formula & space group & theory & result \\
\hline
AcBrClF & R3m & r2SCAN+rVV10 & unit cell volume (hexagonal axes, 12 atoms) 323.3 Å³ \\
SrAlGe & P$\bar{6}$m2 & PET-OMat-S (machine-learned potential) & cell volume 77.29 Å³; number of formula units Z 1; volume per atom 25.76 Å³ \\
Y$_{2}$SO$_{6}$ & I$\bar{4}$2m & rMS-RPBEl & volume of the unit cell 234.7 Å³; number of atoms in the cell 18 \\
TaNbGe & I4mm & r2SCAN & cell volume (6 atoms) 102.3 Å³ \\
Au$_{5}$Ga$_{4}$Sb$_{3}$ & R$\bar{3}$m & r2SCAN+rVV10 & unit cell volume (hexagonal axes) 761.8 Å³; number of formula units Z 3 \\
LaCoNiB2 & I-4m2 & AM05 & unit cell volume 127.9 Å³; number of atoms in the cell 10; volume per atom 12.79 Å³ \\
CsPrW$_{2}$O$_{8}$ & C2/c & r2SCAN & unit-cell volume 698.9 Å³; number of atoms in the cell 48; volume per atom 14.56 Å³ \\
CsRbLiPO4 & Pnma & r2SCAN & unit cell volume (Z = 4) 535.7 Å³ \\
TiIr2Cu & P4/mmm & r2SCAN & cell volume V 55.04 Å³; number of atoms in the cell 4 \\
AgCuAl$_{2}$S$_{4}$ & I$\bar{4}$2m & r2SCAN+rVV10 & conventional cell volume 311.8 Å³; number of formula units Z 2; volume per atom 19.49 Å³ \\
monoclinic ZrO$_{2}$ & P2$_{1}$/c & BEEF-vdW & unit cell volume (12 atoms) 145.4 Å³; volume per atom 12.12 Å³ \\
ScGaAlN$_{3}$ & I4mm & SevenNet-0 (machine-learned potential) & unit-cell volume (12 atoms) 120.1 Å³; volume per atom 10.01 Å³ \\